DFT results

r2SCAN predicts that SrGeSeO₆ [P312] has a specific isochoric heat capacity c_v at T = 298 K of 0.474 J/(g K). r2SCAN gives AgRuVO₆ [C2/c] a ΔH_f of -1.37 eV/atom. r²SCAN+rVV10 shifted to the HSE06 gap gives K3Au3As2 [R-3m] an ordinary index n_o at 589 nm (E ⊥ c) of 4.34 and a real part of the refractive index for E ∥ c at 589 nm of 3.36. r2SCAN gives ordered In₀.₇₅Al₀.₂₅N [P4̄3m] ((001) in-plane biaxial strain of +2%) a calculated density of 6.190 g/cc, a ⟨d_NN⟩ of 2.018 Å, a d_min(Al–first shell) of 1.926 Å, a maximum first-shell Al–neighbour separation r_max of 1.926 Å and a strain perpendicular to the (001) plane of -2.597 %. r2SCAN gives Ca₃InAl [Cmcm] an electron occupation of the 5s subshell per indium atom of 1.6, a centre of gravity of the occupied In 5s states with respect to the Fermi energy of -5.37 eV, an electron occupation of the 5p subshell per indium atom of 3.0, a centre of gravity of the occupied In 5p states with respect to the Fermi energy of -1.57 eV, an electron occupation of the 3p subshell per aluminum atom of 2.8 and a centre of gravity of the occupied Al 3p states with respect to the Fermi energy of -1.48 eV. r²SCAN+rVV10 with HSE06 band edges predicts that a CaO(100) [Fm3̄m]/BaSrTi₂O₆(110) [I4mm] [perovskite (100)] junction has a valence band offset ΔE_v (positive if lower in BaSrTi₂O₆) of -0.769 eV and a conduction band offset ΔE_c (positive if lower in BaSrTi₂O₆) of 1.24 eV. HSE06 predicts that KNaTeO₃ [P3̄] has an average volume per atom of 17.6 A^3/atom. r2SCAN predicts that ZrCoGe₃ [Cmmm] has an imaginary dielectric function ε_2 (interband only) at 0.5 eV of 34, an imaginary dielectric function ε_2 (interband only) at 0.75 eV of 30, an imaginary dielectric function ε_2 (interband only) at 1 eV of 19, an imaginary dielectric function ε_2 (interband only) at 1.25 eV of 19, an imaginary dielectric function ε_2 (interband only) at 1.5 eV of 21 and an imaginary dielectric function ε_2 (interband only) at 2 eV of 24.